Simulation summary

Compound & Space group & System & Method & Result \\
\hline
BaP10 & Cmc21 & at 600 K & DFT-r2SCAN & lattice thermal conductivity 1.2 W/(m K); isotopically pure lattice thermal conductivity 1.2 W/(m K); lattice thermal conductivity in 100 nm grains 1.1 W/(m K); lattice thermal diffusivity 0.71 mm²/s; isochoric heat capacity 1.73 MJ/(m³ K); heat capacity weighted anharmonic linewidth percent of frequency 3.0 \\
CsRbNa2S2 & P4mm, no. 99 & - & r2SCAN+D3(BJ) & calculated smallest direct gap 3.156 eV \\
MnTiS4 & P2/m, no. 10 & - & r2SCAN+rVV10 & exfoliation energy 20.6 meV/Å²; exfoliation energy 67 meV/atom; layer ionisation energy 5.94 eV; layer electron affinity 5.66 eV \\
Y2Ni6B & R-3m, no. 166 & - & DFT-r2SCAN & unscreened plasma energy of free electrons 2.86 eV; least unscreened plasma energy over polarisations 2.59 eV; lowest plasmon 13.91 eV; sunlight absorbed by an opaque piece 43 %; daylight through a 10 nm film 20 %; width of hyperbolic range 0.00 eV \\